According to DFT (r2SCAN), EuCs3F6 [R-3m, #166] has a spin splitting between the valence band edges of 1.84 eV and an energy of the other spin channel's band edge above the conduction band minimum of 3.67 eV.
At the r2SCAN+U level, Fe3Cu2P6TeO24 [P1, #1] shows a spin splitting between the valence band edges of 0.06 eV and an energy of the other spin channel's band edge above the conduction band minimum of 0.47 eV.
According to r2SCAN+U, NpBa2CsI8 [P2/m, #10] has a spin splitting between the valence band edges of 0.22 eV and an energy of the other spin channel's band edge above the conduction band minimum of 0.81 eV.
According to r2SCAN+U, BaZnMnF7 [P21/c] has a spin splitting between the valence band edges of 0.99 eV and an energy of the other spin channel's band edge above the conduction band minimum of 2.17 eV.
At the DFT (r2SCAN) level, BaCe2ZnS5 [I4/mcm] shows a spin splitting between the valence band edges of 1.11 eV and an energy of the other spin channel's band edge above the conduction band minimum of 0.32 eV.
According to r2SCAN+rVV10, NpU2Tl3Se6 [C2/m, #12] has a spin splitting between the valence band edges of 1.38 eV and an energy of the other spin channel's band edge above the conduction band minimum of 0.43 eV.